{"compound": "BiSnIrO6", "space_group": "P-31c", "method": "r²SCAN", "Curie point Tc [K]": 105, "magnetic transition temperature (MFA) [K]": 140, "Curie-Weiss temperature θCW [K]": 140, "energy span of the magnon dispersion [meV]": 53}
{"compound": "A-site-ordered perovskite NaCu3V4O12", "method": "r²SCAN", "Curie point Tc [K]": 285, "magnetic transition temperature (MFA) [K]": 348, "Curie-Weiss temperature θCW [K]": 348}